- MgZnSn2As4 (space group I-4, #82): r²SCAN+rVV10 cell volume V 418.4 Å³, number of formula units Z 2, volume per atom 26.15 Å³
- ZrNbCN (space group P4/mmm, #123): LAK unit cell volume 48.42 Å³, number of formula units Z 1
- matlockite-type PbBrF: HSE06+D3 unit-cell volume 129.4 Å³, number of atoms in the cell 6
- Ca3AuN (space group Pm-3m, #221): DFT-r2SCAN cell volume V (5 atoms) 110.9 Å³, volume per atom 22.18 Å³
- Zr4NiPdGe2Si2 (space group Cm, #8): DFT-PBEsol cell volume 331.8 Å³, number of formula units Z 2, volume per atom 16.59 Å³
- RbLi5Bi2 (space group P3m1): SG4 unit cell volume 213.4 Å³, number of formula units Z 1, volume per atom 26.68 Å³
- Ca2PbTe3 (space group Immm): PET-OMAD-S (machine-learned potential) unit cell volume 386.1 Å³, number of formula units Z 2
- Li4Fe3GaO8 (space group P-4m2, #115): r²SCAN+U+rVV10 cell volume 140.6 Å³, number of formula units Z 1